DFT results

[r2SCAN with HSE06 band edges] monoclinic ZnSiAsP in Cc, O_As defect, defect formation energy minimized over growth conditions: formation energy with Fermi level at valence band top (charge +1) = 1.37 eV, formation energy with Fermi level at valence band top (charge -1) = 4.07 eV
[r2SCAN with HSE06 band edges] icosahedral boron arsenide (B6As), Ge_As defect, defect formation energy minimized over growth conditions (remark: further charges may be stable): formation energy with Fermi level at valence band top (charge +1) = 1.35 eV, formation energy with Fermi level at valence band top (charge -1) = 1.66 eV
[r2SCAN with HSE06 band edges] hexagonal InAlO3 in P63/mmc, O_i defect, defect formation energy minimized over growth conditions (remark: further charges may be stable): formation energy with Fermi level at valence band top (charge 0) = 3.35 eV, formation energy with Fermi level at valence band top (charge -1) = 5.96 eV, formation energy with Fermi level at valence band top (charge -2) = 8.61 eV
[r2SCAN+rVV10 with HSE06 band edges] rock-salt PbTe in Fm-3m, Li on Pb's site, in the growth that favours it most: formation energy with Fermi level at valence band top (charge +1) = 1.12 eV, formation energy with Fermi level at valence band top (charge 0) = 0.52 eV, formation energy with Fermi level at valence band top (charge -1) = 0.52 eV
[r2SCAN+rVV10 with HSE06 band edges] orthorhombic Sr2ZnP2 in Cmc21, Zn_P defect, 4a site at x = 0, y = 0.17, z = 0.72, growth conditions giving the lowest defect formation energy (remark: further charges may be stable): formation energy with Fermi level at valence band top (charge -3) = 6.05 eV
[r2SCAN+rVV10 with HSE06 band edges] orthorhombic Na2AuSb in Cmcm, Va_Na defect, defect formation energy minimized over growth conditions: formation energy with Fermi level at valence band top (charge 0) = 1.16 eV, formation energy with Fermi level at valence band top (charge -1) = 1.17 eV
[r2SCAN with HSE06 band edges] Ag2AlBS4 in I-4, Ni on Al's site, in the growth that favours it most: formation energy with Fermi level at valence band top (charge +3) = 0.39 eV, formation energy with Fermi level at valence band top (charge +2) = 0.98 eV, formation energy with Fermi level at valence band top (charge +1) = -0.01 eV, formation energy with Fermi level at valence band top (charge 0) = 0.41 eV, formation energy with Fermi level at valence band top (charge -1) = 1.56 eV, formation energy with Fermi level at valence band top (charge -2) = 4.19 eV
[r2SCAN with HSE06 band edges] orthorhombic Cd4OS3 in Pmn21, F_O defect, defect formation energy minimized over growth conditions: formation energy with Fermi level at valence band top (charge +1) = -1.19 eV
[r2SCAN+rVV10 with HSE06 band edges] BaSrGeS4 in P21/m, S vacancy, site 4f at 0.5 0.01 0.25, in the growth that favours it most (remark: further charges may be stable; By its imaginary polar vibration the perfect crystal would distort at 0 K, and these numbers are for the undistorted form): formation energy with Fermi level at valence band top (charge +2) = -1.21 eV, formation energy with Fermi level at valence band top (charge +1) = 0.21 eV, formation energy with Fermi level at valence band top (charge 0) = 1.12 eV
[r2SCAN+rVV10 with HSE06 band edges] orthorhombic CuHg2AlTe4 in Pmn21, Fe_Cu defect, defect formation energy minimized over growth conditions: formation energy with Fermi level at valence band top (charge +2) = 0.35 eV, formation energy with Fermi level at valence band top (charge +1) = 0.16 eV, formation energy with Fermi level at valence band top (charge 0) = 0.83 eV, formation energy with Fermi level at valence band top (charge -1) = 2.50 eV
[r2SCAN with HSE06 band edges] Pr4Ga2O9 in P21/c, interstitial Pr, in the growth that favours it most: formation energy with Fermi level at valence band top (charge +3) = -6.94 eV
[r2SCAN+rVV10 with HSE06 band edges] MoSeS in P-3m1, interstitial H, in the growth that favours it most (remark: further charges may be stable): formation energy with Fermi level at valence band top (charge +1) = 1.15 eV, formation energy with Fermi level at valence band top (charge -1) = 3.37 eV